Calculated properties

crystal	space group	functional	result
MgHfCoIr	F-43m	r2SCAN	Hf 5d PDOS at EF (states/eV/Hf atom) 0.45; Co 3d PDOS at EF (states/eV/Co atom) 0.28; Ir 5d PDOS at EF (states/eV/Ir atom) 0.20
Ag2ZrIn	Fm-3m	r2SCAN	Ag 4d PDOS at EF (states/eV/Ag atom) 0.052; Zr 4d PDOS at EF (states/eV/Zr atom) 0.95; In 5s PDOS at EF (states/eV/In atom) 0.012; In 5p PDOS at EF (states/eV/In atom) 0.20
tetragonal In4ZnRh5	P4/mmm, No. 123	r2SCAN	Rh 4d PDOS at EF (states/eV/Rh atom) 0.31; Zn 3d PDOS at EF (states/eV/Zn atom) 0.009; In 5s PDOS at EF (states/eV/In atom) 0.011; In 5p PDOS at EF (states/eV/In atom) 0.14
tetragonal Y4GeTe3	I4/mmm, No. 139	r2SCAN+rVV10	Y 4d PDOS at EF (states/eV/Y atom) 0.62; Ge 4s PDOS at EF (states/eV/Ge atom) 0.003; Ge 4p PDOS at EF (states/eV/Ge atom) 0.11; Te 5s PDOS at EF (states/eV/Te atom) 0.005; Te 5p PDOS at EF (states/eV/Te atom) 0.058